Computed values

GaAgSeS (I2$_{1}$2$_{1}$2$_{1}$) / r2SCAN / a-axis thermal pressure coefficient at 300 K: 1.2 MPa/K / temperature derivative of thermal pressure in the b direction at 300 K: 1.6 MPa/K / thermal pressure coefficient along the c axis at 300 K: 0.88 MPa/K